Computed values

half-Heusler LuPtBi [F-43m] / SevenNet-l3i5 (machine-learned potential) / unit cell volume: 297.3 Å³ / number of atoms in the cell: 12
tetragonal K$_{10}$O$_3$Br$_4$ [I4/mmm] / r2SCAN+rVV10 / unit cell volume (34 atoms): 970.7 Å³
monoclinic AgCuAlGaSe$_4$ [Pm] / revTPSS / conventional cell volume: 185.5 Å³ / number of formula units Z: 1
RbNaCdSe2 [P3m1] / r2SCAN+rVV10 / volume of the unit cell: 146.7 Å³ / number of formula units Z: 1
hexagonal Pt$_6$Pb$_4$P [P-6m2] / r²SCAN / unit-cell volume: 235.8 Å³ / number of atoms in the cell: 11
tetragonal CO$_2$ [P4$_2$/mnm] / rVV10 (remark: doubtful: two programs disagree under rVV10) / volume of the unit cell: 83.75 Å³ / number of atoms in the cell: 6 / volume per atom: 13.96 Å³
triclinic La$_4$Cu$_6$MnS$_{10}$ [P-1] / vdW-DF3-opt2 / volume of the conventional unit cell: 398.6 Å³ / number of atoms in the cell: 21
BaMg2Sb2 [P-3m1] / GGA-PBE / conventional cell volume: 165.3 Å³ / number of formula units Z: 1